Crystal, Symmetry, Case, Functional, Result
polar orthorhombic hafnium(IV) oxide, -, "Co_{i} migration, net charge 0, unpaired electrons: 1", DFT (r2SCAN), migration barrier along [0 0 1] 1.56 eV; upper limit on E_mig for (0 1 0) in-plane diffusion 1.95 eV; upper bound to the energy barrier for migration in three dimensions 3.02 eV
Cu3SnSe2S2, C2, -, DFT (r2SCAN), elastic constant C46 0.2 GPa
Cs2NaScH6, Fm-3m, -, LDA (VWN), electron effective mass m* 0.87 m_0
Cs2Pt3S4, Fmmm, -, r2SCAN+rVV10, root-mean-square displacement of Cs along one axis at 298 K 0.152 Å; root-mean-square displacement of Pt along one axis at 298 K 0.120 Å; root-mean-square displacement of S along one axis at 298 K 0.130 Å